Calculated properties

NbNiGe in #129 was studied in r2SCAN, where its unit cell volume equals 85.49 Å³ and its number of atoms in the cell equals 6.
Within rVV10, Pb2CoCdO4 in #123 (remark: doubtful) is found to have a unit-cell volume (Z = 1) of 127.4 Å³ and a volume per atom of 15.92 Å³.
Within rVV10, MoNCl3 in #2 is found to have a unit-cell volume of 492.8 Å³ and a number of atoms in the cell of 20.
Hf6Pd16Al7 in #225 was studied in LDA, where its volume of the conventional unit cell equals 1768 Å³ and its number of formula units Z equals 4.